DFT results

Calculations on AgBi2FS3 (P2_1/m) with DFT (r2SCAN) yield an elastic constant C46 of -5.3 GPa. Calculations on Ba2InRh (Amm2) with DFT (r2SCAN) yield an In 5p PDOS per atom integrated over occupied states of 2.7 and a band center ε_5p − E_F of occupied In states of -1.65 eV. Calculations on ordered Sr0.2Ca0.8O (C2/m) with DFT (r2SCAN) yield a density of 3.77 g cm⁻³, a formation energy with respect to competing phases of 20 meV/atom and an E_coh per atom of 5.58 eV atom⁻¹. Calculations on InGa3PAs3 (R3m) with r²SCANh yield a calculated electronic band gap of 1.0 eV. With DFT (r2SCAN), we obtain for Sc4SbPTe2 (P2/m) an elastic constant C44 of 58.5 GPa, an elastic constant C55 of 53.7 GPa, an elastic constant C66 of 48.5 GPa, an elastic constant C15 of -12.8 GPa, an elastic constant C25 of 15.7 GPa and an elastic constant C35 of 0.6 GPa. With DFT (r2SCAN), we obtain for interstitial Ag in amorphous La2O3 (mean over sites, Fermi level at the valence band's top, against fcc Ag) (remark: the same calculation in HSE06 failed its lab check; a learned potential made the glass) a formation energy of the +3 charge state of -1.16 eV, a formation energy of the +2 charge state of -0.59 eV, a formation energy of the +1 charge state of -0.30 eV, a formation energy of the 0 charge state of 2.20 eV and a formation energy of the -1 charge state of 4.25 eV. Calculations on Ag2O4SiZn (I-4) with r²SCAN+SOC (remark: The undoped crystal's own electrons and holes change the coefficient by 10 μV/K or more up to 10¹⁸ per cm³ at 600 K and up to 10¹⁹ at 900 K, and the second set's often at heavier doping and lower temperature too. Those values, of which some even have their sign reversed, hang on the gap, and on giving electrons and holes the same relaxation time. r2SCAN usually makes a gap too narrow. HSE06 gives these bands a gap of 2.06 eV) yield an undoped electrical conductivity over relaxation time along the a axis at 600 K of 0.0041 ×10¹⁸ per Ω m s, an undoped electrical conductivity over relaxation time along the a axis at 900 K of 0.11 ×10¹⁸ per Ω m s, a σ_c/τ (undoped, 600 K) of 0.0035 ×10¹⁸ per Ω m s and a σ_c/τ (undoped, 900 K) of 0.097 ×10¹⁸ per Ω m s. With DFT (r2SCAN), we obtain for the (112) facet of GeHgS4Zn (I-4) a γ_surf of 0.5 J/m^2.